{"compound": "NbNi6Ga", "space_group": "P-6m2", "method": "SevenNet-l3i5 (machine-learned potential)", "lowest optical phonon at the zone centre (negative if imaginary) [cm⁻¹]": 110.8}